Computed values

DFT (PBEsol) run on LaCuZnAl2 [I-4m2] finished: unit-cell volume = 190.4 Å³, number of atoms in the cell = 10, volume per atom = 19.04 Å³
r2SCAN meta-GGA run on CdHg2S3 [Imm2] finished: conventional cell volume (12 atoms) = 309.8 Å³
r2SCAN+rVV10 run on Na6MgCl8 [Fm-3m] finished: volume of the conventional unit cell = 1355 Å³, number of formula units Z = 4
r2SCAN meta-GGA run on V4Ru8GaSi3 [Pmmm] finished: volume of the unit cell = 207.9 Å³, number of formula units Z = 1
r2SCAN+D4 run on CuBr [P6222] finished: cell volume (Z = 3) = 121.6 Å³
MACE-MPA-0 (machine-learned potential) run on Ca2ZrTiO6 [I4/m] finished: volume of the conventional unit cell = 251.5 Å³, number of atoms in the cell = 20
r2SCAN+rVV10 run on AlSn2Se5F [P2/m] finished: unit cell volume (Z = 8) = 1725 Å³, volume per atom = 23.96 Å³
DFT (PBE) run on BaCaTi2O6 [P4/mmm] finished: conventional cell volume = 123.4 Å³, number of atoms in the cell = 10
DFT (PBEsol) run on Ba2LaTaO6 [Fm-3m] finished: conventional cell volume = 646.4 Å³, number of formula units Z = 4
vdW-DF3-opt2 run on BN [F-43m] finished: unit cell volume = 47.28 Å³, number of formula units Z = 4, volume per atom = 5.910 Å³
vdW-DF3-opt1 run on HfSnS4 [Cm] finished: unit cell volume = 269.9 Å³, number of formula units Z = 2
HSEsol run on W2MoSi [Ama2] finished: unit cell volume (Z = 4) = 229.9 Å³